crystal & space group & method & result \\
\hline
ordered In$_{0.5}$Al$_{0.5}$S & I4/mcm & OFR2 & density of states within about 0.2 eV of the Fermi energy 0.044 states/eV per atom \\
FeMn & Pm$\bar{3}$m & LDA (VWN) & density of states within about 0.2 eV of the Fermi energy 1.254 states/eV per atom; average band velocity magnitude at E$_F$ 2.991 10⁵ m/s; spin polarisation in the vicinity of the Fermi level 48.23 % \\